At the HSE06 level, monoclinic potassium lead iodide (K2PbI4) (C2/m) shows a cell volume V of 634.1 Å³ and a number of atoms in the cell of 14.
According to r2SCAN, LiScCl3 (P-1) has a unit cell volume of 443.8 Å³ and a number of formula units Z of 4.
According to PET-MAD-S 1.6 (machine-learned potential), hexagonal strontium nickel oxide (SrNiO3) (P63mc) has a unit cell volume of 119.9 Å³ and a number of formula units Z of 2.
According to r2SCAN+rVV10, monoclinic lutetium silver telluride (LuAgTe2) (P2/m) has a conventional cell volume of 242.2 Å³ and a number of formula units Z of 2.
According to SevenNet-0 (machine-learned potential), Sr2TiNbO6 (P4/mmm) has a volume of the unit cell (10 atoms) of 130.2 Å³.
At the LDA level, cubic intermetallic NbRuCuAl (F-43m) shows a unit cell volume (Z = 4) of 222.0 Å³.
According to r2SCAN+U, K2NaMoF6 (Fm-3m) has a volume of the unit cell (Z = 4) of 613.6 Å³.
At the SevenNet-l3i5 (machine-learned potential) level, tetragonal intermetallic Mg2ZrCu (I4/mmm) shows a conventional cell volume of 311.5 Å³, a number of formula units Z of 4 and a volume per atom of 19.47 Å³.
According to LDA, Sc5Co4Sn (P4/mmm) has a unit cell volume (10 atoms) of 154.0 Å³ and a volume per atom of 15.40 Å³.
At the r2SCAN+rVV10 level, cubic intermetallic RuPtBe2 (Fm-3m) shows a volume of the conventional unit cell (16 atoms) of 173.3 Å³.
According to PBE, rhombohedral indium aluminum oxide (InAlO3) (R32) has a cell volume V (hexagonal axes, 30 atoms) of 326.3 Å³.
According to PBE, trigonal indium aluminum phosphide (In2AlP3) (P3m1) has a unit cell volume (6 atoms) of 147.4 Å³.